Ga2(SeO4)3 [R-3] by r²SCAN -> electric field gradient Vzz at Se 2.91 ×10²¹ V/m², asymmetry parameter η of the Se EFG tensor 0.73
yttrium zirconium antimonide (Y3ZrSb4) [Cmmm, No. 65] by r2SCAN+rVV10 -> electric field gradient Vzz at Zr 1.07 ×10²¹ V/m², asymmetry parameter η of the Zr EFG tensor 0.15, size of the Zr NMR quadrupolar coupling CQ 4.54 MHz, highest nuclear quadrupole resonance frequency of zirconium 1.36 MHz
Y2Cu3Zn intermetallic [Cm, No. 8] by r²SCAN -> electric field gradient Vzz at Zn 3.30 ×10²¹ V/m², asymmetry parameter η of the Zn EFG tensor 0.31, size of the Zn NMR quadrupolar coupling CQ 9.72 MHz, highest nuclear quadrupole resonance frequency of zinc 2.86 MHz
CoIr2 [I4/mmm] by r²SCAN -> electric field gradient Vzz at Co 2.50 ×10²¹ V/m², asymmetry parameter η of the Co EFG tensor 0.00, size of the Co NMR quadrupolar coupling CQ 25.4 MHz, highest nuclear quadrupole resonance frequency of cobalt 5.45 MHz
Ti2TeS3 [Pm] by r2SCAN+rVV10 -> electric field gradient Vzz at Te 25.3 ×10²¹ V/m², asymmetry parameter η of the Te EFG tensor 0.54
cesium potassium mercury fluoride (Cs4KHg3F12) [Im-3m, No. 229] by r²SCAN -> electric field gradient Vzz at Cs 2.43 ×10²¹ V/m², asymmetry parameter η of the Cs EFG tensor 0.00, size of the Cs NMR quadrupolar coupling CQ 0.201 MHz, highest nuclear quadrupole resonance frequency of cesium 0.043 MHz, electric field gradient Vzz at K 0.00 ×10²¹ V/m²
SrMgRuGa2 [P4/mmm] by r²SCAN -> electric field gradient Vzz at Sr 0.37 ×10²¹ V/m², asymmetry parameter η of the Sr EFG tensor 0.00, size of the Sr NMR quadrupolar coupling CQ 2.71 MHz, highest nuclear quadrupole resonance frequency of strontium 0.451 MHz, electric field gradient Vzz at Mg -4.33 ×10²¹ V/m², asymmetry parameter η of the Mg EFG tensor 0.00
C30H34Co2N4O8 [P-1, No. 2] by r2SCAN+rVV10 -> electric field gradient Vzz at Co -10.7 ×10²¹ V/m², asymmetry parameter η of the Co EFG tensor 0.64, size of the Co NMR quadrupolar coupling CQ 108 MHz, highest nuclear quadrupole resonance frequency of cobalt 22.2 MHz
EuAs2O6 [P-31m, No. 162] by r²SCAN -> electric field gradient Vzz at Eu -16.4 ×10²¹ V/m², asymmetry parameter η of the Eu EFG tensor 0.00, size of the Eu NMR quadrupolar coupling CQ 359 MHz, highest nuclear quadrupole resonance frequency of europium 108 MHz, electric field gradient Vzz at As 1.05 ×10²¹ V/m², asymmetry parameter η of the As EFG tensor 0.00
Mg4In4Ga intermetallic [I4/mmm, No. 139] by r²SCAN -> electric field gradient Vzz at Mg -0.09 ×10²¹ V/m², asymmetry parameter η of the Mg EFG tensor 0.89, size of the Mg NMR quadrupolar coupling CQ 0.419 MHz, highest nuclear quadrupole resonance frequency of magnesium 0.113 MHz, electric field gradient Vzz at In 2.62 ×10²¹ V/m², asymmetry parameter η of the In EFG tensor 0.51
thallium strontium telluride (Tl2SrTe2) [R-3m, No. 166] by r2SCAN+rVV10 -> electric field gradient Vzz at Tl -1.20 ×10²¹ V/m², asymmetry parameter η of the Tl EFG tensor 0.00, electric field gradient Vzz at Sr 0.32 ×10²¹ V/m², asymmetry parameter η of the Sr EFG tensor 0.00, size of the Sr NMR quadrupolar coupling CQ 2.40 MHz, highest nuclear quadrupole resonance frequency of strontium 0.399 MHz
Ag3Ga8Al2 [C2/m] by r²SCAN -> electric field gradient Vzz at Al -1.81 ×10²¹ V/m², asymmetry parameter η of the Al EFG tensor 0.01, size of the Al NMR quadrupolar coupling CQ 6.42 MHz, highest nuclear quadrupole resonance frequency of aluminum 1.93 MHz
CaBi2O4 [Pnma] by r²SCAN -> electric field gradient Vzz at Ca 3.09 ×10²¹ V/m², asymmetry parameter η of the Ca EFG tensor 0.55, size of the Ca NMR quadrupolar coupling CQ 3.05 MHz, highest nuclear quadrupole resonance frequency of calcium 0.632 MHz
VRu2Pt intermetallic [P4/mmm, No. 123] by r²SCAN -> electric field gradient Vzz at V -0.55 ×10²¹ V/m², asymmetry parameter η of the V EFG tensor 0.00, size of the V NMR quadrupolar coupling CQ 0.691 MHz, highest nuclear quadrupole resonance frequency of vanadium 0.148 MHz, asymmetry parameter η of the Ru EFG tensor 0.94
Sr3V2H2O5 [Immm, No. 71] by r²SCAN -> electric field gradient Vzz at V -2.94 ×10²¹ V/m², asymmetry parameter η of the V EFG tensor 0.09, size of the V NMR quadrupolar coupling CQ 3.70 MHz, highest nuclear quadrupole resonance frequency of vanadium 0.793 MHz, electric field gradient Vzz at H 1.03 ×10²¹ V/m², asymmetry parameter η of the H EFG tensor 0.02
LaPt4Ga intermetallic [Cmmm, No. 65] by r²SCAN -> electric field gradient Vzz at La 15.5 ×10²¹ V/m², asymmetry parameter η of the La EFG tensor 0.29, size of the La NMR quadrupolar coupling CQ 77.3 MHz, highest nuclear quadrupole resonance frequency of lanthanum 16.4 MHz, electric field gradient Vzz at Ga 6.74 ×10²¹ V/m², asymmetry parameter η of the Ga EFG tensor 0.76
Y2GeP [Cmcm, No. 63] by r²SCAN -> electric field gradient Vzz at Ge -13.1 ×10²¹ V/m², asymmetry parameter η of the Ge EFG tensor 0.19, size of the Ge NMR quadrupolar coupling CQ 61.9 MHz, highest nuclear quadrupole resonance frequency of germanium 10.3 MHz, electric field gradient Vzz at P -1.70 ×10²¹ V/m², asymmetry parameter η of the P EFG tensor 0.23
cesium chromium vanadium iodide (CsCrVI6) [P312, No. 149] by r2SCAN+U+rVV10 -> electric field gradient Vzz at Cs -6.14 ×10²¹ V/m², asymmetry parameter η of the Cs EFG tensor 0.00, size of the Cs NMR quadrupolar coupling CQ 0.510 MHz, highest nuclear quadrupole resonance frequency of cesium 0.109 MHz, electric field gradient Vzz at Cr 0.26 ×10²¹ V/m², asymmetry parameter η of the Cr EFG tensor 0.00
sodium yttrium fluoride (NaY3F10) [Fm-3m, No. 225] by r²SCAN -> electric field gradient Vzz at Na 0.00 ×10²¹ V/m², electric field gradient Vzz at Y 5.17 ×10²¹ V/m², asymmetry parameter η of the Y EFG tensor 0.00
ThPo2I2 [C2/m, No. 12] by r2SCAN+rVV10 -> electric field gradient Vzz at Th -2.43 ×10²¹ V/m², asymmetry parameter η of the Th EFG tensor 1, size of the Th NMR quadrupolar coupling CQ 183 MHz, highest nuclear quadrupole resonance frequency of thorium 48.5 MHz, electric field gradient Vzz at I -15.6 ×10²¹ V/m², asymmetry parameter η of the I EFG tensor 0.93
NbWPd6 intermetallic [Pmm2, No. 25] by r²SCAN -> electric field gradient Vzz at Nb 5.07 ×10²¹ V/m², asymmetry parameter η of the Nb EFG tensor 0.23, size of the Nb NMR quadrupolar coupling CQ 39.3 MHz, highest nuclear quadrupole resonance frequency of niobium 6.52 MHz, electric field gradient Vzz at W 8.11 ×10²¹ V/m², asymmetry parameter η of the W EFG tensor 0.51
Ti2Nb3Mo4 intermetallic [P-3m1, No. 164] by r²SCAN -> electric field gradient Vzz at Ti 0.27 ×10²¹ V/m², asymmetry parameter η of the Ti EFG tensor 0.00, size of the Ti NMR quadrupolar coupling CQ 1.61 MHz, highest nuclear quadrupole resonance frequency of titanium 0.345 MHz
YCuO3 [P63cm] by r²SCAN -> electric field gradient Vzz at Cu 11.8 ×10²¹ V/m², asymmetry parameter η of the Cu EFG tensor 0.01, size of the Cu NMR quadrupolar coupling CQ 63.0 MHz, highest nuclear quadrupole resonance frequency of copper 31.5 MHz
cesium cobalt palladium oxide (Cs2CoPdO4) [C2/m, No. 12] by r2SCAN+U+rVV10 -> electric field gradient Vzz at Cs 6.39 ×10²¹ V/m², asymmetry parameter η of the Cs EFG tensor 0.69, size of the Cs NMR quadrupolar coupling CQ 0.530 MHz, highest nuclear quadrupole resonance frequency of cesium 0.108 MHz, electric field gradient Vzz at Co -6.57 ×10²¹ V/m², asymmetry parameter η of the Co EFG tensor 0.43
V4Mo2Al3 intermetallic [C2/m, No. 12] by r²SCAN -> electric field gradient Vzz at Mo -4.18 ×10²¹ V/m², asymmetry parameter η of the Mo EFG tensor 0.95, size of the Mo NMR quadrupolar coupling CQ 2.22 MHz, highest nuclear quadrupole resonance frequency of molybdenum 0.593 MHz
CuZn2In intermetallic [P2_1/m, No. 11] by r²SCAN -> electric field gradient Vzz at Cu -1.15 ×10²¹ V/m², asymmetry parameter η of the Cu EFG tensor 0.88, size of the Cu NMR quadrupolar coupling CQ 6.09 MHz, highest nuclear quadrupole resonance frequency of copper 3.41 MHz, electric field gradient Vzz at Zn 2.50 ×10²¹ V/m², asymmetry parameter η of the Zn EFG tensor 0.78
YPd4Zn2Al [R-3m] by r²SCAN -> electric field gradient Vzz at Al -1.36 ×10²¹ V/m², asymmetry parameter η of the Al EFG tensor 0.00, size of the Al NMR quadrupolar coupling CQ 4.84 MHz, highest nuclear quadrupole resonance frequency of aluminum 1.45 MHz
RbBrCl6 [C2/m, No. 12] by r2SCAN+rVV10 -> electric field gradient Vzz at Rb 3.79 ×10²¹ V/m², asymmetry parameter η of the Rb EFG tensor 0.94, size of the Rb NMR quadrupolar coupling CQ 12.2 MHz, highest nuclear quadrupole resonance frequency of rubidium 6.95 MHz, electric field gradient Vzz at Br 103 ×10²¹ V/m², asymmetry parameter η of the Br EFG tensor 0.06
Ta3Mn3C [I41md] by r²SCAN -> electric field gradient Vzz at C 0.25 ×10²¹ V/m², asymmetry parameter η of the C EFG tensor 0.56
Ca2IrGa intermetallic [R3m, No. 160] by r2SCAN+rVV10 -> electric field gradient Vzz at Ga 13.4 ×10²¹ V/m², asymmetry parameter η of the Ga EFG tensor 0.00, size of the Ga NMR quadrupolar coupling CQ 55.6 MHz, highest nuclear quadrupole resonance frequency of gallium 27.8 MHz
rubidium cadmium palladium fluoride (RbCdPdF6) [Imma, No. 74] by r²SCAN -> electric field gradient Vzz at Rb -2.32 ×10²¹ V/m², asymmetry parameter η of the Rb EFG tensor 0.64, size of the Rb NMR quadrupolar coupling CQ 7.48 MHz, highest nuclear quadrupole resonance frequency of rubidium 3.99 MHz, electric field gradient Vzz at Cd -12.7 ×10²¹ V/m², asymmetry parameter η of the Cd EFG tensor 0.08
cadmium zinc sulfide (CdZnS2) [P3m1, No. 156] by r²SCAN -> electric field gradient Vzz at Cd -0.89 ×10²¹ V/m², asymmetry parameter η of the Cd EFG tensor 0.00, electric field gradient Vzz at Zn -0.84 ×10²¹ V/m², asymmetry parameter η of the Zn EFG tensor 0.00, size of the Zn NMR quadrupolar coupling CQ 2.48 MHz, highest nuclear quadrupole resonance frequency of zinc 0.745 MHz